| Formula | Symmetry | observed | Functional | Result |
|---|---|---|---|---|
| monoclinic InSrKAs2 | C2/m, #12 | - | r2SCAN+rVV10 | energy above hull 47 meV/atom; cohesive energy 3.16 eV/atom; density 4.13 g/cm³ |
| triclinic C14H18CuMo4N10O13 | P-1, #2 | - | r2SCAN+rVV10 | energy above hull 195 meV/atom; cohesive energy 4.99 eV/atom; density 2.70 g/cm³ |
| Tl2Ba2O5 | Pnma | - | r2SCAN | energy above hull 0.0 meV/atom; cohesive energy 4.26 eV/atom; density 7.67 g/cm³; formation energy with spin-orbit coupling -1.754 eV/atom |
| monoclinic Au2IBr | P2/c, #13 | - | r2SCAN+rVV10 | energy above hull 35 meV/atom; cohesive energy 2.69 eV/atom; density 8.22 g/cm³; formation energy with spin-orbit coupling -0.011 eV/atom |
| rhombohedral CeBa2PoO6 | R-3, #148 | - | r2SCAN | energy above hull 0.0 meV/atom; cohesive energy 5.43 eV/atom; density 7.00 g/cm³; formation energy with spin-orbit coupling -2.631 eV/atom |
| tetragonal VRb2Cl4F | P4/mmm, #123 | - | r2SCAN+U+rVV10 | energy above hull 1 meV/atom; density 2.90 g/cm³ |
| tetragonal In4CuAg3Te8 | P-4, #81 | - | r2SCAN+rVV10 | energy above hull 5 meV/atom; cohesive energy 3.09 eV/atom; density 5.96 g/cm³; formation energy with spin-orbit coupling -0.316 eV/atom |
| tetragonal AlCuSe2 | P42/m, #84 | AlCuSe2 (chalcopyrite, I-42d): density = 4.7 g/cm³ | r2SCAN+rVV10 | energy above hull 147 meV/atom; cohesive energy 3.91 eV/atom; density 4.13 g/cm³ |